Calculated properties

| compound | space group | functional | density of states at the Fermi level [per eV per atom] |
|---|---|---|---|
| CaLaFe2O6 | P2_1/m | r²SCAN+U | 0.053 |
| YbPdP | I4_1md | r²SCAN | 1.14 |
| Sr2Mo2O5N | Pmmm | r²SCAN+U | 0.20 |
| Y5Ge2Sb | I4/mcm | r²SCAN | 0.66 |
| Sr2RhPdGa4 | Amm2 | r²SCAN | 0.45 |
| La2TaRh3As4 | P-4m2 | r²SCAN | 0.39 |
| ScCu2P2 | P-3m1 | r²SCAN | 0.40 |
| CaAg3Rh4O12 | Im-3 | r²SCAN | 0.29 |
| CrRhTe4 | P2/m | r²SCAN+rVV10 | 0.49 |
| LaSn2Bi3 | Pmc2_1 | r²SCAN+rVV10 | 0.23 |
| Mg4IrSn | P-1 | r²SCAN | 0.34 |
| ordered HgSe0.5S0.5 | P-4m2 | r²SCAN+rVV10 | 0.006 |
| Ba4Rh3Cu | Pmm2 | r²SCAN | 0.57 |
| PtAg4Zn5 | P4/mmm | r²SCAN | 0.26 |
| Y4Ni4Ga | C2/m | r²SCAN | 0.72 |
| Cs2KZnF6 | Fm-3m | r²SCAN | 0.82 |
| PaRuZn2 | P21/m | r²SCAN | 0.42 |
| Rb3TlNp2Te6 | C2/m | r²SCAN+rVV10 | 0.26 |
| ordered Mg0.4Zn0.6 | Cmce | r²SCAN | 0.21 |
| RhIrAl4 | C2/m | r²SCAN | 0.19 |
| FeRhIr6 | P4/mmm | r²SCAN | 0.84 |
| BaAgGa2Sn | Imm2 | r²SCAN | 0.39 |
| Sc2Co5B4 | Fmmm | r²SCAN | 0.38 |
| Ta3Mo8 | C2/m | r²SCAN | 0.47 |
| Sr2Ag4InGe3 | P-4m2 | r²SCAN | 0.41 |
| Y2RhGe2 | P4/mbm | r²SCAN | 0.44 |
| La4Ni3Sn8 | Pmm2 | r²SCAN | 0.45 |
| SrAu3Ge | I4mm | r²SCAN | 0.39 |
| PdPtCuAl | Pmmm | r²SCAN | 0.16 |
| MnNiPt3 | Cmcm | r²SCAN | 0.66 |
| Sr3Pd4Ge4 | I-43m | r²SCAN | 0.57 |
| YPtSn | P-62m | r²SCAN | 0.30 |